r²SCAN gives Ca1 Ir1 Sn2 (Cmcm) a states at the Fermi level of 0.34 per eV per atom.